DFT results

Q: What does DFT-r2SCAN give for Co6Mo2P3 (#59)?
A: The minimum Co–P interatomic distance is 2.17 Å and the minimum Mo–P interatomic distance is 2.43 Å.

Q: What does DFT-r2SCAN give for Fe5Pt (P4/mmm)?
A: The g(E_F) is 0.54 per eV per atom.

Task: estimate the DFT-r2SCAN result for Ni9Cr2Ti (#123).
Answer: unscreened free-carrier plasma energy ħω_p 3.13 eV, smallest principal Drude plasma energy ħω_p 2.43 eV, energy of the lowest plasmon mode 10.85 eV, percentage of solar radiation absorbed by an opaque slab 35 %, visible transmittance T_vis at a film thickness of 10 nm 11 % and width of the hyperbolic frequency range 0.00 eV

Q: What does DFT-r2SCAN give for Zn2Ag2Mg (#127)?
A: The Re(ε) at 633 nm is -16 and the imaginary part of the dielectric constant at a wavelength of 633 nm is 31.

Q: What does DFT-r2SCAN give for LaLuO3 (R-3c)?
A: The ab-plane effective electron mass is 11 m₀ and the electron mass parallel to the c-axis is 5.2 m₀.

Task: estimate the DFT-r2SCAN result for Ba2As3O6Br (#11).
Answer: number of electrons in occupied 2p states per O atom 5.0, oxygen 2p band centre (filled states only, valence band top at zero) -2.94 eV, number of electrons in occupied 4p states per Br atom 5.7 and bromine 4p band centre (filled states only, valence band top at zero) -1.55 eV

Task: estimate the DFT-PBEsol result for SnPt2Mg (#139).
Answer: lowest zone-center optical phonon frequency (negative if imaginary) 68.13 cm-1

Task: estimate the DFT-r2SCAN result for GaSr2GeN (#11) (remark: may be too low, without LO-TO splitting).
Answer: highest phonon frequency ω_max 651 cm-1

Q: What does DFT-r2SCAN give for MgBaTe2O7 (#40) (temperature: 300 K)?
A: The median v_g of heat-carrying phonons along the direction of lowest κ is 2.2 km/s and the κ-weighted median phonon lifetime for transport along the least conductive direction is 29 ps.

Task: estimate the r2SCAN+rVV10 with HSE06 band edges result for Cu vacancy in AgCuAl2Te4 (I-4).
Answer: acceptor ionization energy (0/1−) 0.08 eV and (0/1−) acceptor level below the conduction band 2.04 eV

Q: What does DFT-r2SCAN give for Zr2FePdSb2 (I-42d)?
A: The u_rms,∥c(Sb, 298 K) is 0.065 Å and the 298 K rms displacement ⟨u_⊥c²⟩^(1/2) of antimony atoms is 0.066 Å.

Q: What does r2SCAN+rVV10 with HSE06 band edges give for ML WSSe (Se side down)/Au(111) (remark: this method failed a lab check: a barrier's change between two contacts, against spectra)?
A: The n-type SBH is 1.10 eV and the p-type SBH is 0.829 eV.

Q: What does r2SCAN+SOC give for PdK2S2 (#71) (remark: The undoped crystal's own electrons and holes change the coefficient by 10 μV/K or more up to 10¹⁸ per cm³ at 900 K, and the second set's often at heavier doping and lower temperature too. Those values hang on the gap, and on giving electrons and holes the same relaxation time. r2SCAN usually makes a gap too narrow. HSE06 gives these bands a gap of 2.24 eV)?
A: The undoped Seebeck coefficient at 900 K is -361 uV/K.

Task: estimate the r2SCAN+rVV10 with HSE06 band edges result for Se on the Al site in SnAl4Se7 (#7) (2a site (0, 0.06, 0), most favorable growth conditions for the defect).
Answer: defect formation energy with E_F halfway between the VBM and CBM 1.97 eV

Task: estimate the DFT-r2SCAN result for Sn2P2S6 (Pc) (remark: signs depend on the cell's orientation).
Answer: SHG coefficient d33 -18.1 pm/V, SHG coefficient d11 7.29 pm/V, SHG coefficient d12 7.06 pm/V, SHG coefficient d31 -6.95 pm/V, SHG coefficient d32 -5.32 pm/V and SHG coefficient d13 4.05 pm/V

Task: estimate the DFT-r2SCAN result for L12 Cu3Pt.
Answer: calculated band gap 0.00 eV
Experiment gives it a band gap of 0 eV (ordered L1_2, metallic, no gap).

Task: estimate the r2SCAN+rVV10 result for C4H16Br6N2Sn (#58).
Answer: density of states effective mass for electrons 0.88 m₀, 300 K effective density of conduction-band states N_C 2.1e+19 per cm³, energy distance from the lowest conduction band to the next 0.15 eV, hole eff. mass 1.8 m₀, hole DOS mass m_dh 4.4 m₀ and valence band effective density of states N_v at 300 K 2.3e+20 per cm³

Q: What does r2SCAN+U give for MgUF5 (C2/c)?
A: The energy above the ground-state hull is 108 meV/atom and the crystallographic density D_x is 5.38 g/cm3.

Q: What does DFT-HSE06 give for TiCrMg2N4 (#10)?
A: The calculated band gap is 0.00 eV.

Task: estimate the DFT-r2SCAN result for Sc2LaGe4 (#71).
Answer: B_0 79 GPa

Task: estimate the DFT-HSE06 result for ZrCoTlS3 (#11).
Answer: calculated band gap 1.09 eV

Q: What does MS1 give for Ga2CuTa (#123)?
A: The electronic DOS in a window of about ±0.2 eV centered on the Fermi energy is 0.222 states/eV per atom and the Fermi-surface average of v_F is 7.652 10⁵ m/s.

Q: What does DFT-r2SCAN give for RuCr3Zr2 (#63)?
A: The number of electrons in occupied 4d states per Zr atom is 3.0, the band center ε_4d − E_F of occupied Zr states is -1.97 eV, the number of electrons in occupied 3d states per Cr atom is 5.0, the band center ε_3d − E_F of occupied Cr states is -1.97 eV, the number of electrons in occupied 4d states per Ru atom is 7.4 and the band center ε_4d − E_F of occupied Ru states is -2.59 eV.

Task: estimate the DFT-r2SCAN result for ordered Ba0.5Sr0.5F (#166).
Answer: crystallographic density D_x 3.852 g/cm3, average nearest-neighbor distance 2.507 Å, a-axis lattice constant 4.443 Å, cell parameter along the c axis 19.90 Å and average Sr-site bond length (2 nearest neighbors) 2.439 Å